Formula	Method	Remark	Result
calcite-type MnCO3	SevenNet-0 (machine-learned potential)	not the ground state	cell volume (hexagonal axes) 322.6 Å³; number of formula units Z 6; volume per atom 10.75 Å³
B2 VRu	SevenNet-l3i5 (machine-learned potential)	-	cell volume (2 atoms) 27.40 Å³